Simulation summary

When Lu substituting for Mn in MnB in Cmcm (25% Lu) is calculated with DFT-PBEsol, the N(E) within ~0.4 eV of E_F is 0.578 states/eV per atom, the electron spin polarization in an energy window around E_F is 12.58 %, the total spin moment per cell is 3.614 μB and the maximum spin magnetic moment on a single atom is 1.322 μB. When Sn substituting for Sb in CoNi2Sb in P4/mmm (12.5% Sn) is calculated with optB88-vdW, the N(E) within ~0.4 eV of E_F is 0.945 states/eV per atom. We ran DFT-HSE06 on La₃Ir₂ in R-3 and found that its N(E) within ~0.4 eV of E_F is 0.638 states/eV per atom. We ran DFT-PBEsol on a V_Sn[0] center (next to 3 Ge and 1 Sn) in ordered Sn₀.₅Ge₀.₂₅Si₀.₂₅ in Cm (calculated in a cell of 24 atoms) and found that its N(E) within ~0.4 eV of E_F is 0.212 states/eV per atom.